Within r2SCAN with HSE06 band edges, a N atom occupying an O lattice site in Ba7Zr(BO3)6 (R-3) (frac. coords [0.04, 0.15, 0.38], Wyckoff symbol 18f) is found to have a spectral width of the emission at T = 300 K (e⁻ capture, initial q = 0) of 0.75 eV. Within HSE06+SOC, holes in melilite-type Sr2ZnGe2OS6 is found to have a S at carrier concentration 1e+18 cm⁻³ and T = 900 K of 794 uV/K, a S at carrier concentration 1e+19 cm⁻³ and T = 900 K of 595 uV/K, a S at carrier concentration 1e+20 cm⁻³ and T = 900 K of 397 uV/K and a S at carrier concentration 1e+21 cm⁻³ and T = 900 K of 198 uV/K. Within HSE06, interstitial B in amorphous AlN (mean over sites) (remark: this method failed its lab check in oxides; a learned potential made the glass) is found to have an effective U for charge state +2 of -0.53 eV. RhPdCuZn (F-43m) was studied in r2SCAN, where its average QTAIM charge of Rh equals -0.35 e, its average QTAIM charge of Pd equals -0.36 e, its average QTAIM charge of Cu equals 0.22 e and its average QTAIM charge of Zn equals 0.49 e.